Computed values

| compound | space group | system | method | remark | result |
|---|---|---|---|---|---|
| NiRhF6 | P312 | - | PET-OMat-S (machine-learned potential) | - | shear modulus (Hill average) 35.15 GPa; Young's modulus (Hill average) 89.63 GPa; elastic constant C11 99.51 GPa; elastic constant C12 41.77 GPa; elastic constant C13 50.28 GPa; elastic constant C33 117.6 GPa |
| tetragonal CuAl2(101)/cubic La2O3(110) interface | - | - | r²SCAN+rVV10 | this method failed a lab check: work of separation | work of separation 1.50 J/m² |
| a-(SiO2)0.876(P2O5)0.124 | - | - | r²SCAN+rVV10 | a learned potential made the glass; this method failed its lab check; its conductivities tend to be low | Allen-Feldman thermal conductivity (100 K) 0.443 W/(m K); Allen-Feldman thermal conductivity (150 K) 0.615 W/(m K); Allen-Feldman thermal conductivity (200 K) 0.736 W/(m K); Allen-Feldman thermal conductivity (250 K) 0.824 W/(m K); Allen-Feldman thermal conductivity (400 K) 0.982 W/(m K); Allen-Feldman thermal conductivity (500 K) 1.04 W/(m K) |
| Ti2CF2 MXene | - | - | LDA (VWN) | - | density of states within about 0.2 eV of the Fermi level 0.364 states/eV per atom |
| chalcopyrite MgSiAs2 | I-42d | V(As), in the growth that favours it most | r²SCAN with HSE06 band edges | - | formation energy with Fermi level at valence band top (charge -3) 8.41 eV |
| CaTaO2N | Pmc21 | hole transport | r²SCAN with spin–orbit coupling | - | Seebeck coefficient at 600 K (doping 1e+18 per cm³) 710 μV/K; Seebeck coefficient at 600 K (doping 1e+19 per cm³) 512 μV/K; Seebeck coefficient at 600 K (doping 1e+20 per cm³) 313 μV/K; Seebeck coefficient at 600 K (doping 1e+21 per cm³) 114 μV/K |
| Tl4AlF7 | C2/m | - | r²SCAN+rVV10 | - | energy above hull 35 meV/atom; cohesive energy 4.19 eV/atom; density 7.46 g/cm³; formation energy with spin-orbit coupling -2.512 eV/atom |
| Y2NiSi | Amm2 | - | DFT (r2SCAN) | - | states at the Fermi level 0.74 per eV per atom |
| Fm-3m BaO(100) on F-43m SiC(100) | - | - | r²SCAN+rVV10 with HSE06 band edges | - | conduction offset (film less substrate) 2.06 eV |
| Ca2RuGa3 | P63/mmc | - | DFT (r2SCAN) | - | nearest neighbours (Ga–Ga) 2.64 Å; nearest neighbours (Ru–Ga) 2.65 Å; nearest neighbours (Ca–Ga) 3.09 Å |
| Li2MgMnBr6 | R3 | - | r²SCAN+U shifted to the HSE06 gap | - | refractive index at long wavelengths 1.88; electronic permittivity 3.52; refractive index at 589 nm 1.92; birefringence at long wavelengths 0.003; birefringence at 589 nm 0.005; Abbe number 31 |
| ScTiSi | P-62m | - | DFT (r2SCAN) | - | mean Bader charge (Sc) 1.45 e; mean Bader charge (Ti) 0.90 e; mean Bader charge (Si) -2.35 e |
| C20H22N2NiO10S2 | P-1 | - | r²SCAN+rVV10 | - | hole mass (at 2° from [011]) 10 m_e |
| CsKPbSe2 | C2/m | - | r²SCAN+rVV10 | - | formation energy -1.01 eV/atom |
| PbSiO4 | P2/c | - | BEEF-vdW | - | volume 11.0 Å³/atom |
| Sc2Mg2Ir4B | I4/mmm | - | DFT (r2SCAN) | metallic, and in good metals electrons carry most of the heat | bulk over shear modulus 2.79; longitudinal sound speed 4.64 km/s; transverse sound speed 2.28 km/s; mean sound speed 2.57 km/s; Debye temperature 309 K; minimum lattice thermal conductivity 0.84 W/(m K) |